Simulation summary

Crystal & Theory & Remark & Result \\
\hline
interface of In0.875Ga0.125As with In0.3125Al0.1875Ga0.5Sb, coherently strained to (001)-oriented In0.875Al0.125As & HSE06+SOC & - & conduction band offset (second layer relative to the first layer) 1.05 eV; valence band offset (first layer relative to the second layer) -0.679 eV; calculated energy gap of the first layer 0.338 eV; calculated energy gap of the second layer 0.708 eV \\
Si/Si0.90625Ge0.09375 on Si(001) & HSE06+SOC & - & conduction band offset (second layer relative to the first layer) 0.0245 eV; valence band offset (first layer relative to the second layer) -0.101 eV; calculated energy gap of the first layer 1.12 eV; calculated energy gap of the second layer 1.05 eV \\
interface of Cd0.875Mg0.125Se with ZnSe0.1875Te0.8125, coherently strained to (001)-oriented ZnTe & HSE06+SOC & - & conduction band offset (second layer relative to the first layer) 0.989 eV; valence band offset (first layer relative to the second layer) -0.823 eV; calculated energy gap of the first layer 1.615 eV; calculated energy gap of the second layer 1.780 eV \\
interface of lanthanum scandate with PbZr0.25Sn0.75O3, coherently strained to (001)-oriented LaScO3 & a dielectric-dependent hybrid+SOC & this method failed a lab check: barrier for electrons & conduction band offset (second layer relative to the first layer) -2.286 eV \\
interface of LaSc0.5Lu0.5O3 with lanthanum scandate, coherently strained to (001)-oriented LaSc0.5Lu0.5O3 & a dielectric-dependent hybrid+SOC & this method failed a lab check: barrier for electrons & conduction band offset (second layer relative to the first layer) -0.410 eV \\
interface of β-Al1.25Ga0.75O3 with β-Al0.25In0.25Ga1.5O3, coherently strained to (010)-oriented β-Al0.25Ga1.75O3 & a dielectric-dependent hybrid+SOC & - & conduction band offset (second layer relative to the first layer) -1.338 eV; calculated energy gap of the first layer 6.448 eV; calculated energy gap of the second layer 5.039 eV \\
interface of In0.625Al0.0625Ga0.3125P with In0.1875Ga0.8125As, coherently strained to (001)-oriented GaAs & HSE06+SOC & - & conduction band offset (second layer relative to the first layer) -0.269 eV; valence band offset (first layer relative to the second layer) -0.534 eV; calculated energy gap of the first layer 1.837 eV; calculated energy gap of the second layer 1.035 eV \\
Sr0.5Pb0.5TiO3/SrTiO3 on SrTiO3(001) & a dielectric-dependent hybrid+SOC & this method failed a lab check: barrier for electrons & conduction band offset (second layer relative to the first layer) 0.0679 eV \\
interface of β-Al1.5In0.5O3 with β-Al0.5Ga1.5O3, coherently strained to (001)-oriented β-Al1.5In0.5O3 & a dielectric-dependent hybrid+SOC & - & conduction band offset (second layer relative to the first layer) -0.395 eV; calculated energy gap of the first layer 6.105 eV; calculated energy gap of the second layer 5.385 eV \\
interface of β-Al1.5Ga0.5O3 with β-Al1.25Ga0.75O3, coherently strained to (010)-oriented β-Al1.25Ga0.75O3 & a dielectric-dependent hybrid+SOC & - & conduction band offset (second layer relative to the first layer) -0.188 eV; calculated energy gap of the first layer 7.003 eV; calculated energy gap of the second layer 6.737 eV \\
interface of Zn0.0625Cd0.9375S0.1875Se0.8125 with Hg0.5625Zn0.3125Mg0.125Se, coherently strained to (001)-oriented GaSb & HSE06+SOC & - & conduction band offset (second layer relative to the first layer) -0.447 eV; valence band offset (first layer relative to the second layer) -0.311 eV; calculated energy gap of the first layer 1.466 eV; calculated energy gap of the second layer 0.709 eV \\
interface of germanium with Si0.84375Ge0.15625, coherently strained to (001)-oriented Si0.5625Ge0.4375 & HSE06+SOC & - & conduction band offset (second layer relative to the first layer) -0.529 eV; valence band offset (first layer relative to the second layer) 0.748 eV; calculated energy gap of the first layer 0.672 eV; calculated energy gap of the second layer 0.891 eV \\
NaTa0.75Sb0.25O3/KTa0.75Sb0.25O3 on KTa0.75Sb0.25O3(001) & a dielectric-dependent hybrid+SOC & this method failed a lab check: barrier for electrons & conduction band offset (second layer relative to the first layer) -0.239 eV \\
interface of Zn0.4375Mg0.5625S with Zn0.625Cd0.375Se, coherently strained to (110)-oriented Zn0.875Mg0.125Se & HSE06+SOC & - & conduction band offset (second layer relative to the first layer) -0.576 eV; valence band offset (first layer relative to the second layer) -1.16 eV; calculated energy gap of the first layer 3.57 eV; calculated energy gap of the second layer 1.83 eV \\
interface of In0.375Ga0.625As with In0.8125Al0.1875P, coherently strained to (001)-oriented In0.375Ga0.625As & HSE06+SOC & - & conduction band offset (second layer relative to the first layer) 0.510 eV; valence band offset (first layer relative to the second layer) 0.559 eV; calculated energy gap of the first layer 0.743 eV; calculated energy gap of the second layer 1.81 eV \\
InAs/Al0.3125Ga0.6875Sb on AlSb(110) & HSE06+SOC & - & conduction band offset (second layer relative to the first layer) 1.18 eV; valence band offset (first layer relative to the second layer) -0.445 eV; calculated energy gap of the first layer 0.135 eV; calculated energy gap of the second layer 0.867 eV \\
interface of Al0.3125Ga0.6875As with GaAs0.8125P0.1875, coherently strained to (001)-oriented GaAs & HSE06+SOC & - & conduction band offset (second layer relative to the first layer) -0.138 eV; valence band offset (first layer relative to the second layer) -0.120 eV; calculated energy gap of the first layer 1.72 eV; calculated energy gap of the second layer 1.46 eV \\
Al0.5625Ga0.4375P/Al0.1875Ga0.8125P on Al0.1875Ga0.8125P(001) & HSE06+SOC & - & conduction band offset (second layer relative to the first layer) 0.242 eV; valence band offset (first layer relative to the second layer) -0.219 eV; calculated energy gap of the first layer 2.22 eV; calculated energy gap of the second layer 2.24 eV \\
interface of β-Al0.75In0.25GaO3 with β-Al0.5Ga1.5O3, coherently strained to (001)-oriented β-Ga2O3 & a dielectric-dependent hybrid+SOC & - & conduction band offset (second layer relative to the first layer) -0.052 eV; calculated energy gap of the first layer 5.496 eV; calculated energy gap of the second layer 5.391 eV \\
interface of In0.25Ga0.75N with In0.125Ga0.875N, coherently strained to (0001)-oriented Mg0.25Zn0.75O & HSE06+SOC & - & conduction band offset (second layer relative to the first layer) 0.282 eV; calculated energy gap of the first layer 2.292 eV; calculated energy gap of the second layer 2.682 eV \\
interface of MgS0.9375Se0.0625 with Al0.4375Ga0.5625As, coherently strained to (110)-oriented Ge & HSE06+SOC & this method failed a lab check: barrier for electrons & conduction band offset (second layer relative to the first layer) -0.014 eV \\
interface of In0.0625Al0.9375As0.0625P0.9375 with gallium arsenide, coherently strained to (001)-oriented In0.25Al0.75P & HSE06+SOC & - & conduction band offset (second layer relative to the first layer) 0.351 eV; valence band offset (first layer relative to the second layer) -1.038 eV; calculated energy gap of the first layer 2.073 eV; calculated energy gap of the second layer 1.386 eV \\
interface of Si0.78125Ge0.21875 with Si0.625Ge0.375, coherently strained to (001)-oriented Si & HSE06+SOC & - & conduction band offset (second layer relative to the first layer) 0.062 eV; valence band offset (first layer relative to the second layer) -0.162 eV; calculated energy gap of the first layer 0.956 eV; calculated energy gap of the second layer 0.856 eV \\
interface of In0.625Ga0.375P with In0.125Ga0.875As, coherently strained to (001)-oriented In0.125Ga0.875As & HSE06+SOC & - & conduction band offset (second layer relative to the first layer) -0.212 eV; valence band offset (first layer relative to the second layer) -0.455 eV; calculated energy gap of the first layer 1.72 eV; calculated energy gap of the second layer 1.05 eV \\
Zn0.1875Mg0.8125S0.5625Se0.4375/Zn0.8125Mg0.1875S0.25Se0.75 on ZnSe(001) & HSE06+SOC & - & conduction band offset (second layer relative to the first layer) -0.266 eV; valence band offset (first layer relative to the second layer) -0.702 eV; calculated energy gap of the first layer 3.614 eV; calculated energy gap of the second layer 2.647 eV \\
Si0.25Ge0.75/Si on Si0.25Ge0.75(110) & HSE06+SOC & - & conduction band offset (second layer relative to the first layer) -0.466 eV; valence band offset (first layer relative to the second layer) 0.432 eV; calculated energy gap of the first layer 0.943 eV; calculated energy gap of the second layer 0.909 eV \\
GaSb/In0.625Al0.25Ga0.125As0.625Sb0.375 on InAs(110) & HSE06+SOC & - & conduction band offset (second layer relative to the first layer) -0.471 eV; valence band offset (first layer relative to the second layer) 0.452 eV; calculated energy gap of the first layer 0.619 eV; calculated energy gap of the second layer 0.600 eV \\
interface of BaSn0.25Ti0.75O3 with lead hafnate, coherently strained to (001)-oriented PbHfO3 & a dielectric-dependent hybrid+SOC & this method failed a lab check: barrier for electrons & conduction band offset (second layer relative to the first layer) 0.702 eV \\
interface of In0.375Ga0.625As with AlAs0.625Sb0.375, coherently strained to (001)-oriented In0.375Al0.625As & HSE06+SOC & - & conduction band offset (second layer relative to the first layer) 0.745 eV; valence band offset (first layer relative to the second layer) 0.0836 eV; calculated energy gap of the first layer 0.726 eV; calculated energy gap of the second layer 1.55 eV \\
interface of In0.25Ga0.75N with In0.0625Al0.9375N, coherently strained to (0001)-oriented GaN & HSE06+SOC & - & conduction band offset (second layer relative to the first layer) 1.642 eV; calculated energy gap of the first layer 2.295 eV; calculated energy gap of the second layer 4.718 eV \\
BaGeO3/SrHfO3 on NdScO3(001) & a dielectric-dependent hybrid+SOC & this method failed a lab check: barrier for electrons & conduction band offset (second layer relative to the first layer) 3.908 eV \\
interface of In0.875Ga0.125As with In0.8125Al0.1875As0.75P0.25, coherently strained to (001)-oriented InP & HSE06+SOC & - & conduction band offset (second layer relative to the first layer) 0.362 eV; valence band offset (first layer relative to the second layer) 0.255 eV; calculated energy gap of the first layer 0.369 eV; calculated energy gap of the second layer 0.986 eV \\